[r²SCAN+rVV10] C23H34O3 (P1): elastic stiffness constant C44 = 6.5 GPa, elastic stiffness constant C55 = 6.5 GPa, elastic stiffness constant C66 = 4.3 GPa, elastic stiffness constant C14 = 3.3 GPa, elastic stiffness constant C15 = -2.5 GPa, elastic stiffness constant C16 = 1.7 GPa
[LAK] Cd5S2Se2Te (R3m) (remark: doubtful: it includes the strain energy of another functional's geometry): formation energy per atom = -0.62 eV atom⁻¹
[r2SCAN] C40 VSi2 (10-11) (P6_422), terminated by half a layer of Si, with Si beneath: specific surface energy = 2.14 J/m2
[HSE06] tungstenite (WS2) (P6_3/mmc), Ta at the W position complexed with O at the S position (Ta(W)–O(S)): μ_spin(q = -1) = 0 μB
[TM] HfAu5Zn4 (P4/mmm) (remark: doubtful: it includes the strain energy of another functional's geometry): formation energy per atom = -0.27 eV atom⁻¹
[r²SCAN+U] K4MnMo4O15 (P-3): magnetic moment = 0.00 μB per atom
[the study of a defect (r²SCAN+rVV10, against HSE06's band edges)] fergusonite PrNbO4, H in an interstitial position (H(i)): defect formation energy for a midgap Fermi level, minimized over the allowed atomic chemical potentials = 0.49 eV
[r2SCAN] half-Heusler MgNiBi: maximum phonon frequency = 234 cm⁻¹, phonon band centre = 152 cm⁻¹, Debye characteristic temperature from the first moment of the phonon spectrum = 291 K, largest gap in the phonon spectrum = 50 cm⁻¹, phonon zero-point energy EZP = 28.2 meV/atom, specific heat capacity at constant volume cV (T = 298 K) = 0.243 J/g·K